DFT results

zinc-blende ZnTe was studied in PBEsol, where its unit cell volume equals 223.5 Å³ and its number of atoms in the cell equals 8. Within r2SCAN, Mg2Pd5Te in Pbam is found to have a unit cell volume of 259.4 Å³ and a number of atoms in the cell of 16. Mg2Zn2Se3Te in Cm was studied in MACE-MPA-0 (machine-learned potential), where its unit cell volume equals 431.7 Å³, its number of formula units Z equals 2 and its volume per atom equals 26.98 Å³. Ni2Sc2Te5 in C2/m was studied in r²SCAN+rVV10, where its unit cell volume equals 1409 Å³, its number of atoms in the cell equals 54 and its volume per atom equals 26.09 Å³. beta-manganese dioxide in P4_2/mnm was studied in r²SCAN+U, where its unit cell volume (6 atoms) equals 55.44 Å³ and its volume per atom equals 9.240 Å³. Within r2SCAN, Rb2NaAsF6 in Fm-3m is found to have a unit cell volume of 642.4 Å³ and a number of atoms in the cell of 40. Within PBEsol, Pb2TiSnO6 in Pmm2 is found to have a unit cell volume (10 atoms) of 131.4 Å³ and a volume per atom of 13.14 Å³. Within PBEsol, LaTi2Rh2 in Fmmm (remark: doubtful: it relaxed to a cell whose proportions differ from the given one's by over 8%) is found to have a unit cell volume of 386.8 Å³, a number of formula units Z of 4 and a volume per atom of 19.34 Å³. FrAtBr in P4mm was studied in r2SCAN, where its unit cell volume equals 695.3 Å³ and its number of atoms in the cell equals 12. Within r²SCAN+U, SrMn(CO3)2 in P2_1 is found to have a unit cell volume (Z = 2) of 240.0 Å³. Within r2SCAN, Al7Ta16SbO48 in Fmmm is found to have a unit cell volume (Z = 4) of 3125 Å³. Within r2SCAN, NiPt2 in I4/mmm is found to have a unit cell volume (Z = 2) of 83.22 Å³. Within r²SCAN+rVV10, ordered CsSe0.5S0.5 in Imm2 is found to have a unit cell volume of 354.9 Å³ and a number of atoms in the cell of 8. Within r2SCAN, BaLaSiO3N in Pnma is found to have a unit cell volume of 413.6 Å³ and a number of formula units Z of 4. Within LDA, AgIn3As2S2 in P-4m2 is found to have a unit cell volume (8 atoms) of 202.2 Å³. MoPoSe2 in P-6m2 was studied in r²SCAN+rVV10, where its unit cell volume equals 99.44 Å³, its number of atoms in the cell equals 4 and its volume per atom equals 24.86 Å³.